Calculated properties

| compound | space group | functional | remark | result |
|---|---|---|---|---|
| tetragonal U₄NiSi₃ | I4/mcm, #140 | DFT (r2SCAN) | - | volume of the unit cell (32 atoms) 589.4 Å³ |
| monoclinic Nb₃VO₈ | C2/m, #12 | DFT-PBEsol | - | volume of the conventional unit cell 309.6 Å³; number of atoms in the cell 24; volume per atom 12.90 Å³ |
| orthorhombic Ta₉W | Cmmm, #65 | DFT (r2SCAN) | - | cell volume V 356.2 Å³; number of formula units Z 2 |
| hexagonal V₂MoS₄Se₂ | P6̄m2, #187 | r2SCAN+rVV10 | - | conventional cell volume (9 atoms) 173.0 Å³ |
| cubic Cu₅Sn | F4̄3m, #216 | DFT (r2SCAN) | - | volume of the unit cell (24 atoms) 321.0 Å³ |
| monoclinic PbMg₃Se₂Te₂ | Pm, #6 | SevenNet-l3i5 (machine-learned potential) | - | unit cell volume 541.1 Å³; number of atoms in the cell 16 |
| InGe6Te8 | R-3 | rev-vdW-DF2 | - | conventional cell volume (hexagonal axes, Z = 3) 1357 Å³ |
| monoclinic CdHg₄Se₂Te₃ | C2/m, #12 | DFT-PBEsol | - | cell volume V (20 atoms) 510.2 Å³ |
| hexagonal LaPd₂Al | P6₃/mmc, #194 | DFT (r2SCAN) | - | unit cell volume (8 atoms) 166.7 Å³; volume per atom 20.83 Å³ |
| tetragonal LiN | P4/mmm, #123 | DFT (r2SCAN) | - | cell volume V (Z = 2) 42.36 Å³; volume per atom 10.59 Å³ |
| cubic AuMn | Pm3̄m, #221 | DFT-PBEsol | not the ground state | cell volume (Z = 1) 31.34 Å³; volume per atom 15.67 Å³ |
| orthorhombic KFeO₂ | Pbca, #61 | revPBE | - | unit cell volume 1071 Å³; number of formula units Z 16 |
| cubic PdBe₅ | F4̄3m, #216 | DFT (r2SCAN) | - | cell volume 213.4 Å³; number of atoms in the cell 24 |
| SnGe | R-3m | PET-MAD-S 1.6 (machine-learned potential) | - | cell volume (hexagonal axes, 12 atoms) 353.5 Å³ |
| cubic Ru₃Pt | Pm3̄m, #221 | r2SCAN+rVV10 | - | cell volume V 55.36 Å³; number of formula units Z 1 |
| 4H-GeC | - | PET-OMat-S (machine-learned potential) | - | unit cell volume 97.62 Å³; number of formula units Z 4 |